Computed values

When Hg0.3125Mg0.6875Se0.125Te0.875/CdS1−xTex (x = 0.8125), coherently strained to (001)-oriented Zn0.25Mg0.75Te is calculated with HSE06 + spin-orbit coupling, the electron barrier from the first layer into the second is -0.209 eV, the hole barrier from the first layer into the second is -0.175 eV, the calculated first layer's gap is 1.561 eV and the calculated second layer's gap is 1.176 eV.
When Li on Zn's site in CuZnGaSe3 in Cm is calculated with HSE, the transition level above valence band (0/-1) is 0.04 eV and the transition level below conduction band (0/-1) is 1.15 eV.
Measurements on Te (P3121) find a cohesive energy of 199 kJ/mol, or 2.06 eV per atom (enthalpy of atomization) and a density of 6.232 g/cm³ (298 K). Measurements on Te (amorphous) find a formation enthalpy of 2.7 kcal/mol (298 K, amorphous precipitate). We ran r2SCAN+rVV10 on rhombohedral Te in R-3m, rhombohedral and found that its energy above hull is 88 meV/atom, its cohesive energy is 2.42 eV/atom, its density is 6.20 g/cm³ and its formation energy with spin-orbit coupling is 0.092 eV/atom.
When monoclinic CaPH in P21/m, monoclinic is calculated with r²SCAN, the nearest neighbours (P–H) is 1.44 Å and the nearest neighbours (Ca–H) is 2.55 Å.
When tetragonal CaRhBN in P4/nmm, tetragonal is calculated with r²SCAN, the field gradient Vzz (Ca) is -0.62 ×10²¹ V/m², the field gradient's asymmetry (Ca) is 0.00, the quadrupole coupling size (Ca) is 0.614 MHz, the highest NQR line (Ca) is 0.132 MHz, the field gradient Vzz (Rh) is 1.55 ×10²¹ V/m² and the field gradient's asymmetry (Rh) is 0.00.
When TaMoGaC in P-3m1 is calculated with r²SCAN, the resistivity times mean free path along worst axis is 66.4 ×10⁻¹⁶ Ω m².
We ran r²SCAN on Sr2In7Sn in P-4m2 and found that its electrons per atom (filled shells, Sn 5p) is 2.7 and its band centre from the Fermi level (filled shells, Sn 5p) is -3.23 eV.
When non-crystalline La0.74Al0.15Zr0.06Hf0.05O1.555 is calculated with r2SCAN+rVV10 (remark: a learned potential made the glass), the harmonic heat capacity (500 K) is 0.402 J/(g K) and the harmonic heat capacity (600 K) is 0.412 J/(g K).